DFT results

compound, symmetry, theory, result
CaY2Al9, R-3m, LDA, cell volume V (hexagonal axes) 687.0 Å³; number of atoms in the cell 36
Fr4SbAs5, Cm, PBEsol, volume of the conventional unit cell 839.9 Å³; number of formula units Z 2
La3Mn2C3, I4/mmm, r²SCAN, cell volume V (16 atoms) 314.1 Å³; volume per atom 19.63 Å³
cubic lead zirconate, -, SevenNet-0 (machine-learned potential), unit-cell volume 74.55 Å³; number of formula units Z 1
CsICl2 (cesium dichloroiodide), R-3m, r2SCAN+rVV10, "unit cell volume (hexagonal axes, Z = 3) 412.7 Å³"
C22H30O6S2, P-1, r2SCAN+rVV10, conventional cell volume 524.4 Å³; number of formula units Z 1
Li2TiMoO6, R3, PBE, volume of the conventional unit cell (hexagonal axes) 311.0 Å³; number of formula units Z 3
LiSr2Mg2AlN4, P1, r²SCAN, unit cell volume 405.9 Å³; number of formula units Z 3
Au3RbSi, R3m, PBEsol, volume of the conventional unit cell (hexagonal axes) 340.8 Å³; number of atoms in the cell 15; volume per atom 22.72 Å³
wurtzite-stannite MgCu2SiS4, -, r2SCAN+rVV10, cell volume (Z = 2) 295.0 Å³
SnZn8Si7Sb4As12, P1, r2SCANh, volume of the unit cell 743.7 Å³; number of formula units Z 1; volume per atom 23.24 Å³
Ag3NbTa, Cmcm, r²SCAN, unit cell volume (20 atoms) 345.6 Å³